Simulation summary

## ThSe(100)/Ta<sub>3</sub>B<sub>2</sub>(110) stack
r²SCAN+rVV10 results
work of interfacial separation: 3.09 J/m²
shortest nearest-neighbour distance across the interface: 2.43 Å
Φ(ThSe) − Φ(Ta<sub>3</sub>B<sub>2</sub>): -2.39 eV

## Ba<sub>2</sub>OTe(001)/RbO(011) stack
r²SCAN+rVV10 results
work of interfacial separation: 0.207 J/m²
shortest nearest-neighbour distance across the interface: 3.62 Å
interfacial dipole energy: 0.539 eV

## HfSiS(001)/TiAl<sub>3</sub>(001) stack
r²SCAN+rVV10 results
work of interfacial separation: 1.62 J/m²
shortest nearest-neighbour distance across the interface: 2.33 Å
Φ(HfSiS) − Φ(TiAl<sub>3</sub>): 0.343 eV

## Cu<sub>3</sub>Sn(021)/SrSe(100) stack
r²SCAN+rVV10 results
remark: this method failed a lab check: work of separation
work of interfacial separation: 0.88 J/m²

## Ba<sub>3</sub>In<sub>2</sub>O<sub>6</sub>(001)/tetragonal GeO<sub>2</sub>(100) stack
r²SCAN+rVV10 results
work of interfacial separation: 1.00 J/m²
shortest nearest-neighbour distance across the interface: 1.84 Å
interfacial dipole energy: -3.96 eV

## ZrS(001)/Co<sub>2</sub>FeAl(100) stack
r²SCAN+rVV10 results
work of interfacial separation: 2.28 J/m²
shortest nearest-neighbour distance across the interface: 2.09 Å
Φ(ZrS) − Φ(Co<sub>2</sub>FeAl): -0.89 eV

## AlInP<sub>2</sub>(100) [zincblende (110)]/ZnGeAs<sub>2</sub>(110) stack
r²SCAN+rVV10 results
work of separation (WoS): 1.91 J/m²
smallest atom-to-atom distance between the two slabs: 2.33 Å
dipole at the interface: -0.02 eV

## anti-CdI2-type Nb<sub>2</sub>C(0001) covered by Au(111)
r²SCAN+rVV10 results
work of separation (WoS): 4.11 J/m²
work of adhesion (lesser of the work of separation and twice the metal surface energy): 2.45 J/m²
wetting angle: 0 deg
separation between the metal and substrate slabs: 2.27 Å

## HfTe<sub>3</sub>(001)/InF<sub>3</sub>(01-12) stack
r²SCAN+rVV10 results
remark: this method failed a lab check: work of separation
work of interfacial separation: 0.229 J/m²

## LaNi<sub>2</sub>(100)/Nb<sub>5</sub>B<sub>6</sub>(010) stack
r²SCAN+rVV10 results
work of interfacial separation: 3.73 J/m²
shortest nearest-neighbour distance across the interface: 2.13 Å
Φ(LaNi<sub>2</sub>) − Φ(Nb<sub>5</sub>B<sub>6</sub>): -1.05 eV

## SnS<sub>2</sub>(0001)/Mg<sub>2</sub>Si(110) stack
r²SCAN+rVV10 results
work of interfacial separation: 0.89 J/m²
shortest nearest-neighbour distance across the interface: 2.17 Å
interfacial dipole energy: 1.46 eV

## P63/mmc Sr(10-10) on Fm-3m RbBr(100)
r²SCAN+rVV10 results
remark: this method failed a lab check: work of separation
work of interfacial separation: 0.24 J/m²

## TiRu(100)/CaGa<sub>2</sub>As<sub>2</sub>(11-20) stack
r²SCAN+rVV10 results
remark: this method failed a lab check: work of separation
work of interfacial separation: 3.17 J/m²

## YPO<sub>4</sub>(110)/CaPtF<sub>6</sub>(01-12) stack
r²SCAN+rVV10 results
work of interfacial separation: 0.61 J/m²
shortest nearest-neighbour distance across the interface: 2.42 Å
interfacial dipole energy: 0.37 eV

## NiGe(001)/ScAs(100) stack
r²SCAN+rVV10 results
work of interfacial separation: 1.30 J/m²
shortest nearest-neighbour distance across the interface: 2.47 Å
Φ(NiGe) − Φ(ScAs): 0.25 eV

## P63/mmc Re(0001) on P4/nmm Bi2OS2(001)
r²SCAN+rVV10 results
remark: this method failed a lab check: work of separation
work of interfacial separation: 2.38 J/m²

## AgAlO<sub>2</sub>(10-10)/AlGaAs<sub>2</sub>(100) [zincblende (110)] stack
r²SCAN+rVV10 results
work of interfacial separation: 0.953 J/m²
shortest nearest-neighbour distance across the interface: 1.83 Å
interfacial dipole energy: -0.845 eV

## Ti<sub>5</sub>Si<sub>4</sub>(100)/Li<sub>2</sub>S(111) stack
r²SCAN+rVV10 results
remark: this method failed a lab check: work of separation
work of interfacial separation: 1.13 J/m²

## Co<sub>2</sub>Si(001)/TaN(10-10) [P-6m2] stack
r²SCAN+rVV10 results
work of interfacial separation: 2.12 J/m²
shortest nearest-neighbour distance across the interface: 1.83 Å
Φ(Co<sub>2</sub>Si) − Φ(TaN): -0.681 eV

## NbIr(100)/HfTe<sub>2</sub>(0001) stack
r²SCAN+rVV10 results
work of interfacial separation: 1.59 J/m²
shortest nearest-neighbour distance across the interface: 2.81 Å
Φ(NbIr) − Φ(HfTe<sub>2</sub>): -0.972 eV

## ZrS<sub>2</sub>(0001)/CaSc<sub>2</sub>O<sub>4</sub>(001) stack
r²SCAN+rVV10 results
work of interfacial separation: 0.42 J/m²
shortest nearest-neighbour distance across the interface: 2.53 Å
interfacial dipole energy: 0.17 eV

## Hf<sub>5</sub>Si<sub>3</sub>(0001)/Cu(100) stack, lattice match 4
r²SCAN+rVV10 results
work of interfacial separation: 3.85 J/m²
shortest nearest-neighbour distance across the interface: 2.27 Å
Φ(Hf<sub>5</sub>Si<sub>3</sub>) − Φ(Cu): -1.46 eV

## PbS(100)/KSmS<sub>2</sub>(10-14) stack
r²SCAN+rVV10 results
work of interfacial separation: 0.873 J/m²
shortest nearest-neighbour distance across the interface: 2.82 Å
interfacial dipole energy: 0.545 eV

## Cmcm BaPd(010) on Fm-3m La(110), fit 4
r²SCAN+rVV10 results
work of interfacial separation: 1.04 J/m²
shortest nearest-neighbour distance across the interface: 2.90 Å
Φ(BaPd) − Φ(La): -0.811 eV